{"formula": "BaZrGe2O7", "sg": "C2", "xc": "DFT-r2SCAN", "electron Fröhlich coupling constant": 2.48, "stabilisation energy of the electron polaron [meV]": 144, "polaronic electron mass [mₑ]": 0.83, "⟨ħω_LO⟩ [meV]": 56}
{"formula": "Hg2ZnSe3", "sg": "Cc", "case": "electrons", "xc": "r2SCAN+SOC", "remark": "The undoped crystal's own electrons and holes change the coefficient by 10 μV/K or more up to 10¹⁸ per cm³ at 600 K and up to 10¹⁹ at 900 K, and the second set's often at heavier doping and lower temperature too. Those values hang on the gap, and on giving electrons and holes the same relaxation time. r2SCAN usually makes a gap too narrow. HSE06 gives these bands a gap of 0.47 eV", "Seebeck coefficient (1e+18 cm⁻³ doping, 300 K) [μV/K]": -71, "Seebeck coefficient (1e+19 cm⁻³ doping, 300 K) [μV/K]": -40}
{"formula": "BaCrF5", "sg": "C2/c", "xc": "r2SCAN+U", "energy separation to the next valence band of the same spin [eV]": 0.13}
{"formula": "Ga3AlNSb2As", "sg": "Pm", "xc": "HISS", "density of states within about 0.4 eV of the Fermi energy [states/eV per atom]": 0.044, "alloy formation enthalpy from the Pm parent compounds Ga3AlNAs3 and Ga3AlNSb3 [meV per atom]": -6.994}